Computed values

When LiSc3Al2 in #164 is calculated with DFT-r2SCAN, the cell volume V (6 atoms) is 118.9 Å³.

We ran r2SCAN+rVV10 on Ba3InO3N in #160 and found that its cell volume V (hexagonal axes) is 458.9 Å³, its number of formula units Z is 3 and its volume per atom is 19.12 Å³.

When BaAgCuPb2 in #129 is calculated with DFT-HSE06, the cell volume V is 271.1 Å³ and the number of atoms in the cell is 10.

When TiWO5 in #26 is calculated with DFT-PBE, the cell volume V (14 atoms) is 232.1 Å³.

When ScNi4Ge2 in #136 is calculated with DFT-r2SCAN, the cell volume V (Z = 2) is 184.7 Å³ and the volume per atom is 13.19 Å³.

We ran DFT-r2SCAN on HfS in #109 and found that its cell volume V (Z = 4) is 136.8 Å³.

We ran PET-OMAD-S (machine-learned potential) on SnPb5Ge6 in #115 and found that its cell volume V (12 atoms) is 373.4 Å³ and its volume per atom is 31.12 Å³.

When BiTaO4 in Cmmm is calculated with PW91, the cell volume V (Z = 2) is 176.4 Å³.

We ran DFT-PBEsol on SrSn2Si2 in #164 and found that its cell volume V is 129.7 Å³ and its number of atoms in the cell is 5.

We ran MACE-MPA-0 (machine-learned potential) on BaAl2HfO6 in #155 and found that its cell volume V (hexagonal axes) is 337.5 Å³ and its number of atoms in the cell is 30.

When MoSTe in #186 is calculated with optB88-vdW, the cell volume V (6 atoms) is 134.3 Å³.

We ran DFT-r2SCAN on Ni2TiGe in #194 and found that its cell volume V is 103.3 Å³ and its number of atoms in the cell is 8.

When Li2MgGeSe4 in #82 is calculated with B3PW91, the cell volume V is 395.1 Å³, the number of atoms in the cell is 16 and the volume per atom is 24.69 Å³.

We ran DFT-r2SCAN on La2AgCu in #38 and found that its cell volume V is 215.7 Å³ and its number of atoms in the cell is 8.

When PtNi3Si4 in #6 is calculated with DFT-PBEsol, the cell volume V (8 atoms) is 100.9 Å³.

When Mg2ScSn in #123 is calculated with BEEF-vdW, the cell volume V is 88.17 Å³ and the number of formula units Z is 1.